Computed values

r2SCAN, quasi-harmonic to first order, at constant pressure, with the electrons' part, if any gives Ho6O12W in R-3 a heat capacity at constant pressure at 300 K by r2SCAN of 380 J/(mol K).
When CTa2 (P-3m1) is measured, the heat capacity is 60.95 J/(mol K) (298.15 K). r2SCAN, quasi-harmonic to first order, at constant pressure gives alpha-CTa2 in P-3m1 a heat capacity at constant pressure at 300 K by r2SCAN of 60.3 J/(mol K).